Simulation summary

We ran r²SCAN+rVV10 on C16H20AuN4NaO4S6 (#2) and found that its energy above the convex hull is 215 meV per atom, its cohesive energy per atom is 4.52 eV/atom, its mass density is 2.15 g cm⁻³ and its formation energy E_f calculated with spin–orbit coupling (SOC) is -0.212 eV/atom.
When NiCoGaO4 (P4122) is calculated with r²SCAN+U, the vibrational contribution to the free energy at 50 K is 76 meV per atom, the vibrational contribution to the free energy at 100 K is 75 meV per atom, the vibrational contribution to the free energy at 200 K is 69 meV per atom, the vibrational contribution to the free energy at 298 K is 57 meV per atom, the vibrational contribution to the free energy at 600 K is -15 meV per atom and the vibrational contribution to the free energy at 1000 K is -164 meV per atom.
When the (10-10) La2CoSi3 surface (#191) (terminated by a half-occupied layer of La over 2 Si) is calculated with r2SCAN meta-GGA, the outward relaxation of surface La atoms relative to the slab center is -0.17 angstrom.
When ilmenite-type zinc metastannate (uniaxially strained by +2.4% along [0001]) is calculated with WC, the lowest zone-center optical phonon frequency (negative if imaginary) is 108.4 cm-1.
When Nb2RuPd (#123) is calculated with r2SCAN meta-GGA, the Nb 4d PDOS at E_F (states/eV/Nb atom) is 0.85, the Ru 4d PDOS at E_F (states/eV/Ru atom) is 0.48 and the Pd 4d PDOS at E_F (states/eV/Pd atom) is 0.20.
We ran r²SCAN+rVV10 on ordered Sn0.75Ge0.25Se (#31) and found that its heat of formation is -0.36 eV/atom.
We ran r2SCAN meta-GGA on BaCoUS3 (#63) and found that its Co-site μ_spin magnitude (incl. SOC) is 1.63 μB, its U-site μ_spin magnitude (incl. SOC) is 2.08 μB and its total spin moment (SOC included) is 0.89 μB per formula unit.
When magnesium orthogermanate (Mg2GeO4) (#164) (keeping the Mg2SiO4 lattice) is calculated with r2SCAN meta-GGA, the mean nearest-neighbor separation is 1.824 angstrom and the Ge-site bond length averaged over the 4 nearest neighbours is 1.753 angstrom.
When the (101) Sc5Pt4Zn surface (#123) (13.0 Å thick) is calculated with HSE06 hybrid DFT, the calculated bandgap energy is 0.00 eV.
We ran GW (G0W0@r²SCAN) on BaSn2O3 (#15) and found that its calculated min. direct gap is 2.73 eV, its spectral weight of the quasiparticle peak at the VBM is 0.78, its QP renormalization factor Z_CBM is 0.79, its calculated energy gap including spin-orbit interaction is 2.29 eV and its calculated smallest direct gap including spin–orbit coupling (SOC) is 2.72 eV.
We ran r2SCAN meta-GGA on the (100) Ag3CrF7 surface (#8) (terminated by 2 F over F) and found that its work function φ is 7.19 eV.
We ran HSE06 hybrid DFT on Mg incorporated on the Y sublattice (Mg_{Y}) in perovskite YGaO3 and found that its (0/-) CTL above the VBM is 0.73 eV and its (0/-) CTL below the CBM is 5.08 eV.